Computed values

amorphous Si65N35 at 2.270 g/cm³ | r2SCAN+rVV10 (remark: a learned potential made the glass) | pressure P: -5.8 GPa
BaSrMgP$_{2}$ [Cmc2$_{1}$, No. 36] | r2SCAN+rVV10 | absolute value of the nuclear quadrupole coupling constant of strontium: 36.9 MHz | highest Sr NQR frequency: 6.15 MHz | V$_{zz}$(Mg): -0.89 ×10²¹ V/m² | magnesium electric field gradient (EFG) asymmetry parameter: 0.64 | absolute value of the nuclear quadrupole coupling constant of magnesium: 4.28 MHz | highest Mg NQR frequency: 1.20 MHz
CsCl-type ruthenium monosilicide, 600 K | r2SCAN (remark: metallic, and in good metals electrons carry most of the heat; by r2SCAN, their part is 160 W/(m K) at 300 K; the lattice part leaves out scattering by electrons, so may be too high) | κ$_{ph}$: 9.4 W/m-K | k$_{L}$ (no isotope scattering): 9.8 W/m-K | lattice thermal conductivity at a grain size of 100 nm: 8.3 W/m-K | phononic thermal diffusivity: 2.9 mm²/s | C$_{V}$ per unit volume: 3.24 MJ/(m³ K) | C$_{v}$-weighted anharmonic phonon linewidth as % of frequency: 3.1
TaCo$_{4}$Al$_{3}$ [I4/mmm, No. 139] | r2SCAN | density of states at the Fermi level: 0.25 per eV per atom
La$_{3}$AuGa$_{2}$ [P4/mmm, No. 123] | r2SCAN | (ρλ)_max (worst transport axis): 18.5 ×10⁻¹⁶ Ω m²
Sc2ZrRu [Immm] | r2SCAN | imaginary part of the dielectric constant due to interband transitions at 3 eV: 15 | imaginary part of the dielectric constant due to interband transitions at 5 eV: 9.1
Sc$_{2}$HfGa$_{9}$ [P4/mmm, No. 123] | r2SCAN | DOS at E$_{F}$ with SOC: 0.36 per eV per atom
SrAlPuO6 [P-31c] | r2SCAN+U | magnitude of the Pu spin magnetic moment with spin-orbit coupling: 1.15 μ_B | net spin magnetic moment including spin–orbit interaction: 0.97 μB per formula unit